HSE06 hybrid DFT predicts that Al4N2PAs (I-4) has a conventional cell volume (16 atoms) of 239.6 Å³ and a volume per atom of 14.98 Å³. DFT (PBEsol) gives YNaSe$_2$ (R$\bar{3}$m) a volume of the conventional unit cell (hexagonal axes) of 299.4 Å³ and a number of formula units Z of 3. r2SCAN meta-GGA predicts that CdZnO2 (P3m1) has a cell volume (4 atoms) of 56.22 Å³. DFT (PBEsol) gives AlCu$_2$Ti$_3$ (P4/mmm) a cell volume (Z = 1) of 86.49 Å³. PET-OMAD-S (machine-learned potential) predicts that In$_3$PAs$_2$ (Imm2) has a unit cell volume of 327.1 Å³ and a number of atoms in the cell of 12. r²SCAN+rVV10 gives Al$_2$In$_2$PtPd$_7$ (Pm) a cell volume V (Z = 1) of 184.2 Å³. r2SCAN meta-GGA predicts that Pd$_2$TeS (P$\bar{4}$m2) has a cell volume V of 92.24 Å³, a number of formula units Z of 1 and a volume per atom of 23.06 Å³. MACE-MPA-0 (machine-learned potential) predicts that MgCd2Y3Au2Ag (Amm2) has a cell volume V of 419.2 Å³ and a number of atoms in the cell of 18. GAM gives PtPd$_2$Sc$_3$Li$_3$Si$_3$ (Imm2) a volume of the unit cell (24 atoms) of 347.1 Å³ and a volume per atom of 14.46 Å³. MACE-MPA-0 (machine-learned potential) predicts that Ga$_3$BNP$_3$ (Amm2) has a unit-cell volume of 256.2 Å³ and a number of atoms in the cell of 16. r²SCAN+rVV10 gives C$_{14}$H$_{12}$O$_{10}$Pb$_2$S$_2$ (P2$_1$/c) a conventional cell volume of 860.8 Å³ and a number of formula units Z of 2. r2SCAN meta-GGA predicts that Heusler InAg$_2$Li (Fm$\bar{3}$m) has a volume of the conventional unit cell (Z = 4) of 283.7 Å³. DFT (PBEsol) predicts that Zn$_3$MgO$_4$ (P3m1) has a volume of the unit cell (8 atoms) of 94.88 Å³. MACE-MPA-0+D3(BJ) (machine-learned potential) gives Sn$_3$S$_2$Se$_4$ (Cm) a unit cell volume (Z = 2) of 441.5 Å³ and a volume per atom of 24.53 Å³. PET-OMat-S (machine-learned potential) predicts that CoW$_5$ (Cmmm) has a cell volume V (Z = 2) of 184.7 Å³. MACE-MPA-0 (machine-learned potential) predicts that Cd$_5$Mg$_3$C$_4$ (P$\bar{4}$3m) has a cell volume V of 190.1 Å³, a number of atoms in the cell of 12 and a volume per atom of 15.84 Å³.